DFT results

- Mg2SeTe (I-42d, tetragonal), +2.4% (001) biaxial strain: HSE theoretical VBM–CBM gap 3.06 eV
- Zn2In4SeS7 (Pm, monoclinic): r²SCANh theoretical VBM–CBM gap 1.21 eV
- InGa2N3 (Imm2, orthorhombic), +2% biaxial (100) strain at constant perpendicular cell length: HSE theoretical VBM–CBM gap 1.59 eV
- Co2RhTa4Se12 (C2/m): r²SCAN+rVV10 theoretical VBM–CBM gap 0.00 eV
- Ba2PtH6 (Cmce, orthorhombic): GW (G₀W₀@HSE06) theoretical VBM–CBM gap 3.32 eV
- magnesium nitride chloride (R-3m, rhombohedral): HSE theoretical VBM–CBM gap 3.65 eV
- ScYAl2N4 (P2/m, monoclinic): HSE theoretical VBM–CBM gap 1.72 eV
- LaCo2GaC (Cmcm): HSE theoretical VBM–CBM gap 0.00 eV
- YNiAl2 (Cmcm, orthorhombic): LDA theoretical VBM–CBM gap 0.00 eV
- RbAlS3 (Cc, monoclinic): HSE theoretical VBM–CBM gap 3.55 eV
- Li2Fe4O3F8 (P-1, triclinic): HSE theoretical VBM–CBM gap 3.71 eV
- SbNF10 (P4/n): r²SCAN+rVV10 theoretical VBM–CBM gap 5.09 eV
- Rb2Y2Te3S (P3m1, trigonal): HSE theoretical VBM–CBM gap 1.83 eV
- Pb8Ti7SnO24 (Pm-3m, cubic): HSE theoretical VBM–CBM gap 2.83 eV
- NpTi4S8 (R-3m): HSE theoretical VBM–CBM gap 0.07 eV
- Ga9Sb7Se9 (P3, trigonal): HSE theoretical VBM–CBM gap 1.26 eV
- YScPd2Ga2 (P-3m1, trigonal), (10-10)-oriented surface, 11.4 Å thick layer: MS1 theoretical VBM–CBM gap 0.00 eV
- Cd3ZnHgSe3Te2 (Cm): HSE theoretical VBM–CBM gap 0.82 eV
- Yb3Os2O10 (C2/m, monoclinic): HSE theoretical VBM–CBM gap 1.01 eV
- LiTiRhPb (F-43m), at 10 GPa: DD-r²SCANH theoretical VBM–CBM gap 1.51 eV
- HgPbSSe (P2/m, monoclinic): HSE03 theoretical VBM–CBM gap 1.51 eV
- CaMgGe (Pnma, orthorhombic): LDA theoretical VBM–CBM gap 0.00 eV
- Fr3AuS2 (R-3c, rhombohedral): r²SCAN+rVV10 theoretical VBM–CBM gap 2.03 eV
- Co3RhS6 (R-3, rhombohedral): HSE theoretical VBM–CBM gap 0.40 eV